{"formula": "Y5Pd2Bi", "sg": "I4/mcm", "xc": "DFT-r2SCAN", "unit-cell volume (32 atoms) [Å³]": 841.3, "volume per atom [Å³]": 26.29}
{"formula": "tetragonal Zn₁₆PbGe₁₅Sb₃₂", "sg": "P4̄", "xc": "HSEsol", "cell volume [Å³]": 1805, "number of formula units Z": 1}
{"formula": "orthorhombic TiIrSi₂", "sg": "Pmn2₁", "xc": "DFT-PBE", "unit cell volume (Z = 2) [Å³]": 114.2, "volume per atom [Å³]": 14.27}
{"formula": "tetragonal Zr₂VRh", "sg": "P4/mmm", "xc": "optPBE-vdW", "volume of the unit cell [Å³]": 72.10, "number of formula units Z": 1}
{"formula": "AuAg2Pd3", "sg": "Amm2", "xc": "DFT (LDA)", "unit cell volume (12 atoms) [Å³]": 182.1}
{"formula": "wittichenite BiCu₃S₃", "xc": "DFT-r2SCAN", "unit cell volume [Å³]": 538.4, "number of atoms in the cell": 28, "volume per atom [Å³]": 19.23}
{"formula": "orthorhombic Fe₂AlIrO₆", "sg": "Pnnm", "xc": "DFT-r2SCAN", "volume of the unit cell [Å³]": 208.4, "number of atoms in the cell": 20}
{"formula": "tetragonal CuAlSi₂As₄", "sg": "I4̄2m", "xc": "DFT-r2SCAN", "cell volume [Å³]": 337.1, "number of atoms in the cell": 16}
{"formula": "orthorhombic platinum silicide", "sg": "Pnma", "xc": "PET-OMAD-S (machine-learned potential)", "unit cell volume (Z = 4) [Å³]": 119.0}
{"formula": "tetragonal MgCdSi₂P₄", "sg": "I4̄", "xc": "DFT-HSE06", "conventional cell volume [Å³]": 336.2, "number of formula units Z": 2}
{"formula": "trigonal Cr₃H₃SiCO₆", "sg": "P3̄", "xc": "r²SCAN+U+rVV10", "volume of the conventional unit cell [Å³]": 297.9, "number of atoms in the cell": 28}
{"formula": "Ga2AsBi", "sg": "I-42d", "xc": "DFT-HSE06", "conventional cell volume [Å³]": 433.6, "number of formula units Z": 4, "volume per atom [Å³]": 27.10}